r2SCAN meta-GGA predicts that MnV3S8 (P63mc) has a mean phonon frequency of 234 cm⁻¹, a Debye temperature from the mean phonon frequency of 449 K, a largest gap in the phonon spectrum of 44 cm⁻¹, a phonon zero-point energy E_ZP of 43.5 meV per atom and a specific isochoric heat capacity c_v at T = 298 K of 0.574 J/g·K.
r²SCAN+rVV10 gives glassy Si₀.₇₄Li₀.₂Ca₀.₀₆O₁.₆₄ (remark: a learned potential made the glass; this method failed its lab check; its conductivities tend to be low) a thermal conductivity (Allen-Feldman, 600 K) of 1.11 W m-1 K-1.